Simulation summary

- Sr5InGa5 (space group P-6m2): r²SCAN ħω_p 2.56 eV, vF,rms 3.45 ×10⁵ m/s, ρλ 29.3 ×10⁻¹⁶ Ω m², plasma frequency along the direction where it is lowest 2.44 eV, largest principal plasma frequency 2.78 eV, ρλ along the most favorable axis 26.4 ×10⁻¹⁶ Ω m²
- intermetallic MgHfPt2 (space group Cmcm): r²SCAN ħω_p 5.79 eV, vF,rms 6.78 ×10⁵ m/s, ρλ 10.5 ×10⁻¹⁶ Ω m², plasma frequency along the direction where it is lowest 5.69 eV, largest principal plasma frequency 5.89 eV, ρλ along the most favorable axis 10.2 ×10⁻¹⁶ Ω m²
- intermetallic NdNi2Bi2 (space group P4/nmm): r²SCAN ħω_p 3.70 eV, vF,rms 5.34 ×10⁵ m/s, ρλ 20.4 ×10⁻¹⁶ Ω m², plasma frequency along the direction where it is lowest 3.07 eV, largest principal plasma frequency 3.98 eV, ρλ along the most favorable axis 17.5 ×10⁻¹⁶ Ω m²
- intermetallic Pd5Ag2Bi2 (space group C2/m): r²SCAN ħω_p 4.47 eV, vF,rms 4.96 ×10⁵ m/s, ρλ 13.2 ×10⁻¹⁶ Ω m², plasma frequency along the direction where it is lowest 4.29 eV, largest principal plasma frequency 4.72 eV, ρλ along the most favorable axis 12.3 ×10⁻¹⁶ Ω m²
- intermetallic Ca2Pd4ZnSn3 (space group P-4m2): r²SCAN ħω_p 5.10 eV, vF,rms 6.76 ×10⁵ m/s, ρλ 13.2 ×10⁻¹⁶ Ω m², plasma frequency along the direction where it is lowest 4.31 eV, largest principal plasma frequency 5.45 eV, ρλ along the most favorable axis 11.2 ×10⁻¹⁶ Ω m²
- lanthanum rhodium palladium silicide La2Rh3PdSi4 (space group P-4m2): r²SCAN ħω_p 3.89 eV, vF,rms 3.74 ×10⁵ m/s, ρλ 13.2 ×10⁻¹⁶ Ω m², plasma frequency along the direction where it is lowest 2.39 eV, largest principal plasma frequency 4.46 eV, ρλ along the most favorable axis 10.2 ×10⁻¹⁶ Ω m²
- intermetallic BaSr2CaAu (space group P4/mmm): r²SCAN ħω_p 2.59 eV, vF,rms 3.74 ×10⁵ m/s, ρλ 31.1 ×10⁻¹⁶ Ω m², plasma frequency along the direction where it is lowest 2.52 eV, largest principal plasma frequency 2.73 eV, ρλ along the most favorable axis 29.7 ×10⁻¹⁶ Ω m²
- zirconium nickel boride ZrNi2B2 (space group Cmc21): r²SCAN ħω_p 3.47 eV, vF,rms 2.84 ×10⁵ m/s, ρλ 12.6 ×10⁻¹⁶ Ω m², plasma frequency along the direction where it is lowest 3.20 eV, largest principal plasma frequency 3.76 eV, ρλ along the most favorable axis 11.2 ×10⁻¹⁶ Ω m²
- intermetallic Zr8Fe3Cu (space group C222): r²SCAN ħω_p 2.30 eV, vF,rms 1.84 ×10⁵ m/s, ρλ 19.9 ×10⁻¹⁶ Ω m², plasma frequency along the direction where it is lowest 2.18 eV, largest principal plasma frequency 2.51 eV, ρλ along the most favorable axis 16.6 ×10⁻¹⁶ Ω m²
- cobalt titanium germanide Co2TiGe (space group P63/mmc): r²SCAN ħω_p 2.08 eV, vF,rms 2.46 ×10⁵ m/s, ρλ 30.2 ×10⁻¹⁶ Ω m², plasma frequency along the direction where it is lowest 1.83 eV, largest principal plasma frequency 2.19 eV, ρλ along the most favorable axis 29.3 ×10⁻¹⁶ Ω m²
- BCa2Ni6Si (space group R-3m): r²SCAN ħω_p 2.52 eV, vF,rms 2.73 ×10⁵ m/s, ρλ 23.8 ×10⁻¹⁶ Ω m², plasma frequency along the direction where it is lowest 2.38 eV, largest principal plasma frequency 2.59 eV, ρλ along the most favorable axis 22.0 ×10⁻¹⁶ Ω m²
- CaLa2N2 (space group Immm): r²SCAN ħω_p 2.79 eV, vF,rms 4.29 ×10⁵ m/s, ρλ 28.3 ×10⁻¹⁶ Ω m², plasma frequency along the direction where it is lowest 1.16 eV, largest principal plasma frequency 3.49 eV, ρλ along the most favorable axis 19.0 ×10⁻¹⁶ Ω m²
- lanthanum silicide La5Si2 (space group C2/c): r²SCAN ħω_p 1.65 eV, vF,rms 1.85 ×10⁵ m/s, ρλ 36.0 ×10⁻¹⁶ Ω m², plasma frequency along the direction where it is lowest 1.52 eV, largest principal plasma frequency 1.84 eV, ρλ along the most favorable axis 31.3 ×10⁻¹⁶ Ω m²
- barium zirconium oxide Ba3Zr2O6 (space group I4/mmm): r²SCAN ħω_p 1.45 eV, vF,rms 3.67 ×10⁵ m/s, ρλ 89.2 ×10⁻¹⁶ Ω m², plasma frequency along the direction where it is lowest 0.07 eV, largest principal plasma frequency 1.77 eV, ρλ along the most favorable axis 59.5 ×10⁻¹⁶ Ω m²
- intermetallic Rh3Pt (space group C2/m): r²SCAN ħω_p 8.24 eV, vF,rms 5.17 ×10⁵ m/s, ρλ 4.01 ×10⁻¹⁶ Ω m², plasma frequency along the direction where it is lowest 7.64 eV, largest principal plasma frequency 8.57 eV, ρλ along the most favorable axis 3.65 ×10⁻¹⁶ Ω m²
- intermetallic Mg4ZnIn5 (space group P4/mmm): r²SCAN ħω_p 8.11 eV, vF,rms 12.4 ×10⁵ m/s, ρλ 9.81 ×10⁻¹⁶ Ω m², plasma frequency along the direction where it is lowest 6.80 eV, largest principal plasma frequency 8.69 eV, ρλ along the most favorable axis 8.82 ×10⁻¹⁶ Ω m²
- intermetallic BaMg3Zn (space group P63/mmc): r²SCAN ħω_p 3.68 eV, vF,rms 4.75 ×10⁵ m/s, ρλ 18.9 ×10⁻¹⁶ Ω m², plasma frequency along the direction where it is lowest 3.51 eV, largest principal plasma frequency 4.00 eV, ρλ along the most favorable axis 18.2 ×10⁻¹⁶ Ω m²
- Zr4In5Al2 (space group P2/m): r²SCAN ħω_p 2.68 eV, vF,rms 3.38 ×10⁵ m/s, ρλ 25.9 ×10⁻¹⁶ Ω m², plasma frequency along the direction where it is lowest 1.77 eV, largest principal plasma frequency 3.37 eV, ρλ along the most favorable axis 18.4 ×10⁻¹⁶ Ω m²
- GeTeSe (space group Pmm2): r²SCAN+rVV10 ħω_p 2.83 eV, vF,rms 5.62 ×10⁵ m/s, ρλ 36.5 ×10⁻¹⁶ Ω m², plasma frequency along the direction where it is lowest 2.33 eV, largest principal plasma frequency 3.58 eV, ρλ along the most favorable axis 23.1 ×10⁻¹⁶ Ω m²
- BaIrSn5 (space group P4/mmm): r²SCAN ħω_p 3.40 eV, vF,rms 6.55 ×10⁵ m/s, ρλ 30.0 ×10⁻¹⁶ Ω m², plasma frequency along the direction where it is lowest 3.21 eV, largest principal plasma frequency 3.50 eV, ρλ along the most favorable axis 28.4 ×10⁻¹⁶ Ω m²
- Ca2GeIr4P3 (space group P-4m2): r²SCAN ħω_p 3.70 eV, vF,rms 5.42 ×10⁵ m/s, ρλ 20.0 ×10⁻¹⁶ Ω m², plasma frequency along the direction where it is lowest 1.84 eV, largest principal plasma frequency 4.35 eV, ρλ along the most favorable axis 14.5 ×10⁻¹⁶ Ω m²
- intermetallic La2CuAu2 (space group C2/m): r²SCAN ħω_p 3.31 eV, vF,rms 3.66 ×10⁵ m/s, ρλ 18.2 ×10⁻¹⁶ Ω m², plasma frequency along the direction where it is lowest 2.87 eV, largest principal plasma frequency 3.84 eV, ρλ along the most favorable axis 14.1 ×10⁻¹⁶ Ω m²
- yttrium nickel germanide Y4Ni3Ge12 (space group Pmm2): r²SCAN ħω_p 3.91 eV, vF,rms 6.74 ×10⁵ m/s, ρλ 23.9 ×10⁻¹⁶ Ω m², plasma frequency along the direction where it is lowest 1.49 eV, largest principal plasma frequency 4.92 eV, ρλ along the most favorable axis 14.8 ×10⁻¹⁶ Ω m²
- vanadium molybdenum phosphide VMoP2 (space group Pmc21): r²SCAN ħω_p 1.77 eV, vF,rms 1.90 ×10⁵ m/s, ρλ 31.7 ×10⁻¹⁶ Ω m², plasma frequency along the direction where it is lowest 1.42 eV, largest principal plasma frequency 2.15 eV, ρλ along the most favorable axis 22.9 ×10⁻¹⁶ Ω m²
- U3Si2 (triuranium disilicide) (space group P4/mbm): r²SCAN ħω_p 1.40 eV, vF,rms 1.18 ×10⁵ m/s, ρλ 33.4 ×10⁻¹⁶ Ω m², plasma frequency along the direction where it is lowest 1.33 eV, largest principal plasma frequency 1.44 eV, ρλ along the most favorable axis 32.2 ×10⁻¹⁶ Ω m²
- BiSbP (space group P-1): r²SCAN+rVV10 ħω_p 2.82 eV, vF,rms 7.05 ×10⁵ m/s, ρλ 47.5 ×10⁻¹⁶ Ω m², plasma frequency along the direction where it is lowest 1.85 eV, largest principal plasma frequency 3.70 eV, ρλ along the most favorable axis 29.1 ×10⁻¹⁶ Ω m²
- GeLa12Si5 (space group Immm): r²SCAN ħω_p 1.25 eV, vF,rms 1.59 ×10⁵ m/s, ρλ 55.3 ×10⁻¹⁶ Ω m², plasma frequency along the direction where it is lowest 1.19 eV, largest principal plasma frequency 1.29 eV, ρλ along the most favorable axis 50.8 ×10⁻¹⁶ Ω m²
- holmium nickel germanide HoNiGe3 (space group Cmmm): r²SCAN ħω_p 4.17 eV, vF,rms 6.97 ×10⁵ m/s, ρλ 21.2 ×10⁻¹⁶ Ω m², plasma frequency along the direction where it is lowest 2.58 eV, largest principal plasma frequency 4.86 eV, ρλ along the most favorable axis 15.8 ×10⁻¹⁶ Ω m²
- intermetallic ScRh6Al5 (space group Cmmm): r²SCAN ħω_p 4.11 eV, vF,rms 6.28 ×10⁵ m/s, ρλ 20.3 ×10⁻¹⁶ Ω m², plasma frequency along the direction where it is lowest 3.67 eV, largest principal plasma frequency 4.46 eV, ρλ along the most favorable axis 18.3 ×10⁻¹⁶ Ω m²
- Bi2Cu2O4Se2Sr (space group I4/mmm): r²SCAN+rVV10 ħω_p 2.49 eV, vF,rms 2.80 ×10⁵ m/s, ρλ 25.3 ×10⁻¹⁶ Ω m², plasma frequency along the direction where it is lowest 0.58 eV, largest principal plasma frequency 3.02 eV, ρλ along the most favorable axis 17.4 ×10⁻¹⁶ Ω m²
- strontium palladium gallium germanide SrPdGa2Ge (space group Cmcm): r²SCAN ħω_p 4.48 eV, vF,rms 7.46 ×10⁵ m/s, ρλ 19.0 ×10⁻¹⁶ Ω m², plasma frequency along the direction where it is lowest 4.38 eV, largest principal plasma frequency 4.57 eV, ρλ along the most favorable axis 18.9 ×10⁻¹⁶ Ω m²
- chromium rhodium arsenide CrRhAs2 (space group Pmc21): r²SCAN ħω_p 3.00 eV, vF,rms 3.79 ×10⁵ m/s, ρλ 22.6 ×10⁻¹⁶ Ω m², plasma frequency along the direction where it is lowest 2.56 eV, largest principal plasma frequency 3.36 eV, ρλ along the most favorable axis 19.5 ×10⁻¹⁶ Ω m²